[r²SCAN] NaSr3SbO6 (space group R-3c, #167), at T = 300 K: phononic part of the thermal conductivity = 4.9 W/m-K, isotopically pure lattice thermal conductivity = 4.9 W/m-K, lattice thermal conductivity at a grain size of 100 nm = 3.4 W/m-K, lattice thermal diffusivity α_L = 2.1 mm²/s, volumetric heat capacity at constant volume = 2.36 MJ/(m³ K), mode-heat-capacity-weighted average anharmonic linewidth as a percentage of frequency = 1.9